DFT (r2SCAN) gives perovskite-type YRh3B [Pm-3m] a total magnetic moment per atom of 0.1 μB/atom. r2SCAN+rVV10 gives Rb2PdICl3 [Amm2] a cell volume per atom of 33 Å^3/atom. r2SCAN+rVV10 predicts that Au2InSnBi [C2/m] has a total DOS at the Fermi energy calculated with SOC of 0.40 per eV per atom. SevenNet-l3i5 (machine-learned potential) predicts that CoPtF6 [R-3] (+1.6% biaxial strain in the (10-10) plane) has a lowest optical phonon frequency at Γ (imaginary shown as negative) of 87.30 cm^-1.